First-principles data

When cubic Hf3NV3 [#227] is calculated with DFT-r2SCAN, the average Bader volume of Hf is 16.0 Å³, the average Bader volume of V is 16.5 Å³ and the average Bader volume of N is 11.8 Å³.
We ran r2SCAN+rVV10 on tetragonal AgCl6Cs2Hg [#139] and found that its principal EFG component V_zz at the Cs site is -0.63 ×10²¹ V/m², its η_Q(Cs) is 0.00, its magnitude of e²qQ/h at the Cs site is 0.052 MHz, its position of the highest-frequency peak in the cesium NQR spectrum is 0.011 MHz and its η_Q(Ag) is 0.02.
We ran DFT-r2SCAN on Mg4Ag2In3 [P-1] and found that its compression modulus is 55 GPa.
We ran r2SCAN+U on orthorhombic Cr2O6Pt [#58] and found that its compression modulus is 167 GPa.
We ran DFT-r2SCAN on orthorhombic AlCuHfS4 [#74] (remark: without LO-TO splitting) and found that its top zone-centre optical mode is 398 cm^-1.
We ran DFT-PBEsol on GeAs2 [Pa-3] (remark: without LO-TO splitting) and found that its top zone-centre optical mode is 247 cm^-1.
We ran DFT-r2SCAN on tetragonal Cu4Si4Ta5 [#87] and found that its interband ε_2 at 0.5 eV is 48, its interband ε_2 at 0.75 eV is 42, its interband ε_2 at 1 eV is 35, its interband ε_2 at 1.25 eV is 31, its interband ε_2 at 1.5 eV is 30 and its interband ε_2 at 2 eV is 20.
We ran r2SCAN with HSE06 band edges on a Mg atom occupying a Sm lattice site in β-RbSmMo<sub>2</sub>O<sub>8</sub> (in the growth that favours it most) and found that its formation energy (E_F = E_g/2) is 0.77 eV.
When triclinic C16H18CdN12O2S2 [#2] is calculated with r2SCAN+rVV10, the energy separation between the two highest valence bands is 0.02 eV.
When tetragonal GeIn2Te [#122] is calculated with DFT-HSE06, the N_v*K* (electrons, HSE06) is 0.8, the HSE06 electron effective mass along the lightest direction is 0.03 m0, the maximum eigenvalue of the electron effective mass tensor at the HSE06 level is 0.03 m0, the smallest HSE06-calculated vertical energy difference between the electron band and the next band near the CB edge is 1.31 eV, the assured electron complexity factor (HSE06) is 0.8 and the assured m*_DOS,e (HSE06) is 0.02 m0.
We ran DFT-r2SCAN on orthorhombic CoCrIr2 [#59] and found that its shear modulus is 130 GPa and its E-modulus is 330 GPa.
We ran r2SCAN+rVV10 on tetragonal NaOSbSr2 [#123] and found that its net spin moment is 0.00 μ_B/atom.
We ran DFT-r2SCAN on YRuRhGa2 [I-4m2] and found that its interband ε_2 at 0.5 eV is 92, its interband ε_2 at 0.75 eV is 65, its interband ε_2 at 1 eV is 33, its interband ε_2 at 1.25 eV is 27, its interband ε_2 at 1.5 eV is 22 and its interband ε_2 at 2 eV is 19.
When monoclinic BiCuSe3Sr [#11] is calculated with r2SCAN+rVV10, the single-crystal elastic constant C44 is 19.0 GPa, the single-crystal elastic constant C55 is 20.9 GPa, the single-crystal elastic constant C66 is 41.9 GPa, the single-crystal elastic constant C15 is -2.7 GPa, the single-crystal elastic constant C25 is -1.9 GPa and the single-crystal elastic constant C35 is -0.2 GPa.
We ran r2SCAN+D3(BJ) on a 2D slab of monoclinic In4S3Se3 [#6] (2 layers thick) and found that its cleavage energy E_cl is 0.40 J/m^2.
We ran DFT-r2SCAN on orthorhombic Tl5Y3 [#63] and found that its unscreened Drude plasma energy is 3.26 eV, its unscreened plasma energy (minimum over polarisation directions) is 3.13 eV, its lowest plasmon energy is 11.28 eV, its LSPR quality factor −ε′/ε″ (λ = 633 nm) is 0.25, its fraction of incident sunlight absorbed by an opaque specimen is 37 % and its VLT (10 nm film) is 22 %.
When amorphous Hf59Al41 oxynitride with 46% N is calculated with r2SCAN+rVV10 (remark: a learned potential made the glass; this method failed its lab check; its conductivities tend to be low), the Allen-Feldman thermal conductivity at 300 K is 0.759 W/m·K and the thermal diffusivity α at 300 K is 0.315 mm²/s.
We ran DFT-r2SCAN on rhombohedral Ag6BaF12 [#166] and found that its average Bader volume of Ag is 16.3 Å³, its average Bader volume of Ba is 22.1 Å³ and its average Bader volume of F is 13.1 Å³.
We ran r2SCAN with HSE06 band edges on Cd vacancy in Cd2OSe [I-42d] (remark: further charges may be stable) and found that its (+4/+2) charge transition level above the VBM is 0.17 eV, its (+4/+2) charge transition level below the CBM is 0.67 eV, its (+2/0) charge transition level above the VBM is 0.74 eV and its (+2/0) charge transition level below the CBM is 0.10 eV.
When orthorhombic BiSc5Se4 [#71] is calculated with DFT-r2SCAN, the volume-normalised absorption cross-section of a small spherical particle in water over 400–700 nm is 20 μm²/μm³ and the volume-normalised absorption cross-section of a small spherical particle in water over 700–1350 nm is 18 μm²/μm³.
When a-Sb0.37Te0.36Ge0.27 is calculated with r2SCAN+rVV10 (remark: a learned potential made the glass; this method failed its lab check; its conductivities tend to be low), the harmonic (Allen-Feldman) thermal conductivity at 600 K is 0.160 W/m·K.
We ran DFT-r2SCAN on monoclinic Mg8RuZn2 [#12] and found that its spectral extent of optical hyperbolicity is 0.00 eV and its mean interband ε″ (800–2500 nm) is 51.
When monoclinic O7SrV2Zn [#14] is calculated with DFT-r2SCAN, the E_form is -2.64 eV atom⁻¹.
When the a-Al0.8Ga0.2O1.5–gallium nitride interface is calculated with DFT-r2SCAN (remark: a learned potential made the glass), the insulator density is 3.29 g/cm³ and the electronic dielectric constant of the gate insulator is 2.74.
When YVO3 [Imma] is calculated with r2SCAN+U, the effective mass of holes in the a direction is 5.0 m0, the m*_h,∥c is 5.5 m0 and the hole effective mass along the b axis is 22 m0.
We ran r2SCAN+rVV10 on hexagonal LuMnO3 [#185] and found that its net spin moment is 0.27 μ_B/atom.
When V3SiC [Cmcm] is calculated with DFT-r2SCAN, the compression modulus is 230 GPa.
When triclinic Bi5O12Sc2Y [#1] is calculated with DFT-r2SCAN, the cell volume per atom is 15.6 Å3/atom.
When hexagonal AsLaRh [#194] is calculated with DFT-r2SCAN, the principal EFG component V_zz at the La site is -4.68 ×10²¹ V/m², the η_Q(La) is 0.00, the magnitude of e²qQ/h at the La site is 23.3 MHz, the position of the highest-frequency peak in the lanthanum NQR spectrum is 4.99 MHz, the principal EFG component V_zz at the Rh site is 8.19 ×10²¹ V/m² and the η_Q(Rh) is 0.00.
We ran DFT-HSE06 on tetragonal NbO4V [#88] and found that its magnitude of the largest V magnetic moment within atomic spheres is 1.57 μ_B.
We ran HSE06 + SOC on the junction between Zn0.875Mg0.125S0.9375Te0.0625 and aluminum phosphide on a (110) ZnS substrate (remark: this method failed a lab check: barrier for electrons) and found that its CBO (AlP − Zn0.875Mg0.125S0.9375Te0.0625) is -0.537 eV.
We ran DFT-r2SCAN on monoclinic CMn2Si2Y2 [#12] and found that its shear modulus is 67.8 GPa, its E-modulus is 166 GPa, its Poisson's ratio is 0.22, its density is 5.13 g/cm³, its modulus of hydrostatic compression is 99.7 GPa and its universal anisotropy index A^U is 0.87.